First-principles data

- Ti3As (I-4): r2SCAN nearest-neighbour bond length d(Ti–As) 2.56 Å
- Ga6AlAsSb6 (Imm2), +0.5% [100] uniaxial strain: r2SCAN lowest Γ-point phonon frequency excluding acoustic modes (imaginary reported as negative) 41.18 1/cm
- Rb4ZnBi2 (R-3m): r²SCAN+rVV10 energy above the convex hull 10 meV atom⁻¹, crystal binding energy relative to isolated atoms 1.90 eV atom⁻¹, ρ_calc 4.04 g/cc, ΔH_f (incl. SOC) -0.453 eV atom⁻¹
- zirconium monoboride (R-3m): r2SCAN ρ_calc 6.09 g/cc, formation energy ΔE_cp relative to the most competing phases 35 meV atom⁻¹, crystal binding energy relative to isolated atoms 6.70 eV atom⁻¹, density of states at the Fermi energy 0.30 per eV per atom; vs lab value: ZrB (cubic, Fm-3m): density = 6.7 g/cm³ (theoretical density)
- 1T-tantalum disulfide (P-3m1): r²SCAN+D4 ρ_calc 6.87 g/cc, formation energy ΔE_cp relative to the most competing phases 23 meV atom⁻¹, density of states at the Fermi energy 0.50 per eV per atom; vs lab value: density = 7.1 g/cm³ (1s, pycnometry)
- Cd6FeO8 (I4/mmm): HSE06 theoretical electronic band gap 1.21 eV
- Sc5Zr4Zn (P4/mmm): r2SCAN net magnetization 0.003 T, P(E_F) -18 %
- K3Sc2RhO6 (C2/m): r2SCAN ΔE(VB1–VB2) 0.01 eV